DFT results

Compound  Symmetry  Functional  Unit cell volume [Å³]  Number of atoms in the cell
monoclinic Ca2HfZrSbP3  Pm  r2SCAN meta-GGA  182.3  8